Calculated properties

SnGeS₂ (R3̄m)
functional: PET-OMAD-S (machine-learned potential)
volume: 21.2 Å³ per atom

Pt3TeO8 (P63mc)
functional: DFT-r2SCAN
electrons per atom (filled shells, O 2p): 4.7
band centre from the valence band top (filled shells, O 2p): -5.08 eV

R-3m AgScO2(01-12) on C2/c Y2SiO5(10-1)
functional: r²SCAN+rVV10
work of separation: 1.11 J/m²
shortest distance across: 2.15 Å
interface dipole: -0.735 eV

Cu2ZnGeSe3Te (Cm)
functional: PET-OMat-S (machine-learned potential)
lowest optical phonon at the zone centre (negative if imaginary): 55.55 cm⁻¹

c-In₂O₃, Ge atom occupying an In lattice site, position 8a, x/a = 0, y/b = 0, z/c = 0
functional: r²SCAN with HSE06 band edges
remark: further charges may be stable
transition level below conduction band (+1/0): 0.03 eV

Mg5CoO6 (C2/m), (10-1) surface, ending in Mg5CoO6 over Mg5CoO6
functional: r²SCAN+U
calculated gap at face: 3.44 eV

NaInNpCl₆ (P3̄1c)
functional: r²SCAN+U
field gradient Vzz (Na): 0.134 ×10²¹ V/m²
field gradient's asymmetry (Na): 0.00
quadrupole coupling size (Na): 0.336 MHz
highest NQR line (Na): 0.168 MHz
field gradient Vzz (In): -0.32 ×10²¹ V/m²
field gradient's asymmetry (In): 0.00

Au₂SbSe₃ (C2/m), NSP calculation
functional: r²SCAN+rVV10
formation energy: -0.10 eV per atom

Nb₄C₃ (Cmmm)
functional: DFT-r2SCAN
magnetic moment: 0.00 μB per atom

CaScAg₆ (C2/m)
functional: DFT-r2SCAN
resistivity times mean free path along worst axis: 18.2 ×10⁻¹⁶ Ω m²

NiAs-type MnSb (P63/mmc)
functional: DFT-r2SCAN
rms displacement along one axis at 0 K (Mn): 0.047 Å
rms displacement along one axis at 0 K (Sb): 0.039 Å

Sc₂Rh₃In (P4/mmm)
functional: DFT-r2SCAN
wavelength (dip in reflectance): 430 nm
reflectance (dip in reflectance): 33 %

La2Rh3CuAl4 (P-4m2)
functional: DFT-r2SCAN
interband ε2 (0.5 eV): 80
interband ε2 (0.75 eV): 49
interband ε2 (1 eV): 39
interband ε2 (1.25 eV): 27
interband ε2 (1.5 eV): 20
interband ε2 (2 eV): 15

PtAgBi2O6 (R3), neutral O vacancy (4-fold site), 30-atom cell
functional: DFT-PBEsol
mean outward shift of the defect site's first shell of neighbours: -0.205 Å
largest shift of a host atom: 0.623 Å

ErAgP₂Se₆ (P3̄1c)
functional: r²SCAN+rVV10 and r²SCAN
strongest infrared line: 435 cm-1
strongest infrared line's intensity: 1215 km/mol
total infrared intensity: 1792 km/mol
highest polar longitudinal frequency: 454 cm-1

CoFeAu₂O₄ (R3̄m)
functional: r²SCAN+U
formation energy: -0.96 eV per atom

B19 TiPd (Pmma), (001) surface, ending in Pd over Ti
functional: DFT-r2SCAN
work function: 4.41 eV

SnGeP₂ (Ima2)
functional: DFT-r2SCAN
unscreened plasma energy of free electrons: 7.05 eV
least unscreened plasma energy over polarisations: 2.59 eV
lowest plasmon: 17.29 eV
sunlight absorbed by an opaque piece: 39 %
daylight through a 10 nm film: 22 %
width of hyperbolic range: 0.79 eV

Nb2Pt3S8 (Pbam)
functional: DFT-HSE06
calculated band gap: 0.95 eV

HfTaMo2 (P4/mmm)
functional: DFT-HSE06
bulk modulus: 199 GPa

Y3InO (C2/c)
functional: DFT-r2SCAN
elastic constant (C46): 13.2 GPa

LiBa₂AgAs₂ (P6̄m2)
functional: DFT-PBEsol
lowest optical phonon at the zone centre (negative if imaginary): 66.11 cm⁻¹

LaRh₃O₆ (Pnma)
functional: DFT-r2SCAN
formation energy: -1.63 eV per atom

Ag₂In₂SiS₆ (Cc)
functional: DFT-r2SCAN
elastic constant (C44): 16.9 GPa
elastic constant (C55): 19.6 GPa
elastic constant (C66): 17.1 GPa
elastic constant (C15): -2.8 GPa
elastic constant (C25): 0.9 GPa
elastic constant (C35): -1.5 GPa

amorphous La–Al–O (20 at.% La, 20 at.% Al and 60 at.% O), O vacancy, averaged over sites
functional: DFT-HSE06
remark: this method failed its lab check; a learned potential made the glass
effective correlation energy U (charge +1): -0.10 eV
effective correlation energy U (charge 0): 1.32 eV
effective correlation energy U (charge -1): 0.26 eV

Pt₇Ag₅ (C2/m)
functional: r²SCAN+rVV10
density of states within about 0.4 eV of the Fermi level: 0.586 states/eV per atom

AgZn2GaO4 (I-42m)
functional: HSE06 + spin-orbit coupling
undoped conductivity over relaxation time (a, 900 K): 0.00074 ×10¹⁸ per Ω m s
undoped conductivity over relaxation time (c, 900 K): 0.00073 ×10¹⁸ per Ω m s

AgGaAl (C2/m)
functional: DFT-r2SCAN
colour CIELAB (L*): 89
colour CIELAB (a*): 0.00
colour CIELAB (b*): -3
colour CIELAB (C*): 3

ScAgCuIn (F4̄3m)
functional: DFT-PBEsol
elastic constant C44: 66.53 GPa
Drude plasma energy (mean over directions): 4.777 eV
resistivity times mean free path, ρλ (mean over directions): 13.86 10⁻¹⁶ Ω m²
Poisson's ratio (Hill average): 0.345

Al₂Ti₂O₇ (Fd3̄m)
functional: N12
hole mass (harmonic mean over directions): 1.048 m_e

Re₃Fe₂ (P4₁32)
functional: DFT-r2SCAN
volume: 13.2 Å³ per atom

HfSi₂O₆ (C2/c)
functional: DFT-r2SCAN
magnetic moment: 0.00 μB per atom